Calculated properties

YAlS3 (Pnma) / r2SCAN / EFG Vzz (Y) -5.85 ×10²¹ V/m² / asymmetry parameter η of the Y EFG tensor 0.35 / EFG Vzz (Al) 1.54 ×10²¹ V/m² / asymmetry parameter η of the Al EFG tensor 0.17 / magnitude of e²qQ/h at the Al site 5.45 MHz / highest NQR transition frequency for Al 1.63 MHz
MgNiSiO4 (Pnma), evaluated at temperature T = 600 K / r2SCAN+U / 50% quantile of the κL-weighted phonon frequency distribution 97 cm^-1 / 90% quantile of the κL-weighted phonon frequency distribution 257 cm^-1
Rb6InP3S14 (C2/c), V_S, on the 8f position with (x, y, z) = (0.04, 0.48, 0.13) / DD-RSH-CAM (remark: further charges may be stable; From another starting structure this defect rearranged the whole cell, so a lower form exists, its energies are upper limits, and its levels may be wrong) / (0/-2) CTL above the VBM 3.40 eV / (0/-2) CTL below the CBM 0.80 eV
Ba2HOAt (C2/m) / r2SCAN+rVV10 / rms displacement of Ba along the a axis at 298 K 0.120 Å / r.m.s. amplitude of vibration of barium parallel to the b axis at 298 K 0.110 Å / 298 K rms displacement ⟨u_c²⟩^(1/2) of barium atoms 0.120 Å / rms displacement of O along the a axis at 298 K 0.122 Å / r.m.s. amplitude of vibration of oxygen parallel to the b axis at 298 K 0.119 Å / 298 K rms displacement ⟨u_c²⟩^(1/2) of oxygen atoms 0.123 Å
LiPtF5 (C2/c) / r2SCAN / me* along c 0.60 m_e / conduction-band effective mass along the bc-plane normal 17 m_e / electron effective mass along b 31 m_e
PbTaNO2 (P4mm) / r2SCAN / orientationally averaged effective hole mass (harmonic average) 0.382 m_e
MnZnF4 (P-1) / HSE06 (remark: not the ground state) / formation energy from the elements -2.70 eV/atom
HfRhAs (Pnma) / r2SCAN / abs. cross section per particle volume (small sphere in water, 400–700 nm) 11 μm²/μm³ / abs. cross section per particle volume (small sphere in water, 700–1350 nm) 2.7 μm²/μm³
Ca2PdZn16 (R3m) / r2SCAN / Ca 3d partial density of states at the Fermi level per eV per Ca atom 0.63 / Pd 4d partial density of states at the Fermi level per eV per Pd atom 0.18 / Zn 3d partial density of states at the Fermi level per eV per Zn atom 0.008
Cs2Hg3Se4 (Ibam) / HSE06 / clamped-ion dielectric permittivity ε(∞) 5.45 / RI 2.33 / double refraction 0.237 / electronic zero-frequency reflectivity R(0) 0.160 / electronic polarizability volume 41.2 Å³ per formula unit
monoclinic Y4Al2O9 / r2SCAN / electron band mass 0.51 m_e
Y2OS (P4/nmm) / r2SCAN / formation energy from the elements -2.68 eV/atom